Computed values

monoclinic potassium metathiosilicate [No. 12] by r2SCAN+rVV10 → electron density of states mass 1.0 m_e, effective density of conduction states at 300 K 2.6e+19 per cm³, distance to the next conduction band 0.97 eV, hole mass 3.1 m_e, hole density of states mass 2.8 m_e, effective density of valence states at 300 K 1.2e+20 per cm³
Fd-3m ZnGa2O4(100) on I-42d AgGaS2(101) by r2SCAN+rVV10 with HSE06 band edges → valence offset (film less substrate) -2.12 eV, conduction offset (film less substrate) 0.0316 eV
orthorhombic BaZnCl4 [No. 52] by r2SCAN+rVV10 → electron effective mass 0.51 electron masses
C32H26N2O4 [P-1] by r2SCAN+rVV10 → hole mass (along a) 0.99 m_e
MnCoRhSi [F-43m] by r2SCAN (remark: metallic, and in good metals electrons carry most of the heat) → bulk over shear modulus 2.31, longitudinal sound speed 6.48 km/s, transverse sound speed 3.40 km/s, mean sound speed 3.80 km/s, Debye temperature 492 K, minimum lattice thermal conductivity 1.4 W/(m K)
Ti6RuTe2 [P-62m] by r2SCAN → states at the Fermi level 0.85 per eV per atom
NiPdZn2 [Fm-3m] by r2SCAN → formation energy -0.37 eV per atom
Ca2GaSn4 [I4/mmm] by r2SCAN (remark: metallic, and in good metals electrons carry most of the heat) → bulk over shear modulus 1.92, longitudinal sound speed 3.71 km/s, transverse sound speed 2.06 km/s, mean sound speed 2.29 km/s, Debye temperature 226 K, minimum lattice thermal conductivity 0.48 W/(m K)